Q: What does DFT-r2SCAN give for VFeRu in P3̄m1, No. 164?
A: The CIE L* is 81, the CIE a* is -1, the CIE 1976 b* coordinate is 0.00 and the CIE 1976 a,b chroma is 1.

Q: What does DFT-r2SCAN give for Sr₃Rh₈B₆ in Fmmm, No. 69?
A: The plasma frequency along the a axis is 3.4 eV, the plasma frequency along the b axis is 3.3 eV and the plasma frequency ω_p along c is 3.2 eV.

Q: What does DFT-r2SCAN give for Ti₄Pd₃Cu₄ in Immm, No. 71?
A: The elastic constant C11 is 188 GPa, the elastic constant C12 is 170 GPa, the elastic constant C13 is 102 GPa, the elastic constant C22 is 197 GPa, the elastic constant C23 is 140 GPa and the elastic constant C33 is 257 GPa.

Q: What does DFT-HSE06 give for NiAgSe3 in C2/m?
A: The calculated energy band gap is 0.00 eV.

Task: estimate the MACE-MPA-0 (machine-learned potential) result for Pt5PbGe in P4/mmm.
Answer: volume per atom 17.2 A^3/atom

Task: estimate the DFT-r2SCAN result for Rh₂AgSn₂ in P4/mbm, No. 127.
Answer: N(E_F) 0.32 per eV per atom

Q: What does r2SCAN+rVV10 give for 155Gd Mössbauer spectroscopy of CsGdAuTe₃ in Cmcm, No. 63?
A: The isomer shift δ at the Gd site referred to a source embedded in SmPd₃ is 0.55 mm/s, the quadrupole coupling eQV_zz at the Gd site is -2.72 mm/s, the electric field gradient V_zz at Gd is -6.19 ×10²¹ V/m² and the (V_xx − V_yy)/V_zz at the Gd site is 0.70.

Task: estimate the DFT-r2SCAN result for Ca₂SnGe₂ in P4/mbm, No. 127.
Answer: bulk modulus K 50 GPa

Task: estimate the DFT-r2SCAN result for Ba₃Au₃Zn₈ in Immm, No. 71.
Answer: formation energy per atom -0.37 eV per atom

Task: estimate the MACE-MPA-0 (machine-learned potential) result for a neutral Pt vacancy (V_Pt) (next to 3 Se and 3 Te) in PtSeTe in C2/m, No. 12 (36-atom supercell, referenced to the pure elements) (remark: doubtful: it includes the strain energy of another functional's geometry).
Answer: formation enthalpy 1.57 eV

Q: What does r2SCAN+rVV10 give for C₁₀H₈Cl₂MnN₂ in Pban, No. 50?
A: The mean N on-site force constant is 621 N/m, the mean H on-site force constant is 230 N/m, the mean Mn on-site force constant is 97 N/m, the mean C on-site force constant is 800 N/m and the mean Cl on-site force constant is 58 N/m.

Task: estimate the MACE-MPA-0 (machine-learned potential) result for a (001) slab of Ba₂HfO₄ in I4/mmm, No. 139 (film thickness 20.0 Å).
Answer: specific surface energy 0.52 J/m^2

Q: What does r2SCAN with HSE06 band edges give for Co at an interstitial site (Coᵢ) in B-Ta₂O₅ (Δμ at the growth limit of lowest defect ΔH_f) (remark: further charges may be stable)?
A: The formation energy with the Fermi level at midgap is -0.78 eV.

Task: estimate the r2SCAN+rVV10 result for Sn5GeSb4 in I4/mmm (remark: metallic, and in good metals electrons carry most of the heat).
Answer: Pugh's ductility index (B/G) 2.07, speed of sound (longitudinal) 3.81 km s⁻¹, transverse elastic wave velocity v_t 2.07 km s⁻¹, mean sound velocity v_m 2.31 km s⁻¹, Debye temperature (Θ_D) 228 K and minimum lattice contribution to the thermal conductivity 0.49 W/m·K

Task: estimate the DFT-r2SCAN result for Ag₅IO₆ in R3̄c, No. 167.
Answer: ΔE(VB1–VB2) 0.00 eV

Task: estimate the r2SCAN with spin–orbit coupling result for free carriers (electrons) in CaGa₂P₂ in P6₃/mmc, No. 194 (remark: The undoped crystal's own electrons and holes change the coefficient by 10 μV/K or more up to 10¹⁸ per cm³ at 600 K and up to 10¹⁹ at 900 K, and the second set's often at heavier doping and lower temperature too. Those values hang on the gap, and on giving electrons and holes the same relaxation time. r2SCAN usually makes a gap too narrow. HSE06 gives these bands a gap of 0.76 eV).
Answer: Seebeck coefficient S at T = 900 K and doping concentration 1e+18 cm⁻³ -55 μV/K, Seebeck coefficient S at T = 900 K and doping concentration 1e+19 cm⁻³ -345 μV/K, Seebeck coefficient S at T = 900 K and doping concentration 1e+20 cm⁻³ -299 μV/K and Seebeck coefficient S at T = 900 K and doping concentration 1e+21 cm⁻³ -127 μV/K

Q: What does DFT-r2SCAN give for VFeB in Pnma?
A: The formation energy per atom is -0.50 eV per atom.

Task: estimate the DFT-r2SCAN result for delafossite EuCuO₂.
Answer: magnetic moment per atom 1.50 μB per atom

Task: estimate the DFT-PBEsol result for a neutral Sn vacancy (V_Sn) in Cu₂ZnSnO₄ in C2/m, No. 12 (32-atom supercell, referenced to the pure elements).
Answer: formation enthalpy 6.36 eV

Task: estimate the r2SCAN+rVV10 result for amorphous Al₀.₅₄Hf₀.₄₆O₁.₆N₀.₀₈ (remark: a learned potential made the glass).
Answer: Cahill-Pohl lower limit to the thermal conductivity at room temperature 1.1 W/m·K, high-temperature k_min from the Cahill model 1.3 W/m·K, v_L 5.72 km s⁻¹ and shear sound velocity 3.02 km s⁻¹

Q: What does DFT-r2SCAN give for LaBiV₂O₈ in I4̄m2, No. 119?
A: The elastic constant C11 is 194 GPa, the elastic constant C12 is 44.9 GPa, the elastic constant C13 is 84.2 GPa, the elastic constant C33 is 288 GPa, the elastic constant C44 is 33.9 GPa and the elastic constant C66 is 7.7 GPa.

Q: What does revTPSS give for PdIn2SnBi in P3m1 (on the lattice of CuIn2SnBi)?
A: The N(E) within ~0.2 eV of E_F is 0.444 states/eV per atom.

Task: estimate the DFT-r2SCAN result for AgBiO₃ in C2/m, No. 12.
Answer: n(Ag 4d) per atom summed over filled states 9.8, Ag 4d-band center vs. E_F (occupied states) -1.72 eV, n(Bi 6s) per atom summed over filled states 1.1, Bi 6s-band center vs. E_F (occupied states) -9.64 eV, n(Bi 6p) per atom summed over filled states 1.1 and Bi 6p-band center vs. E_F (occupied states) -4.82 eV

Q: What does DFT-r2SCAN give for Y4Pt2Zn in R-3m?
A: The n(Y 4d) per atom summed over filled states is 2.1, the Y 4d-band center vs. E_F (occupied states) is -2.24 eV, the n(Pt 5d) per atom summed over filled states is 9.0, the Pt 5d-band center vs. E_F (occupied states) is -3.70 eV, the n(Zn 3d) per atom summed over filled states is 9.9 and the Zn 3d-band center vs. E_F (occupied states) is -7.40 eV.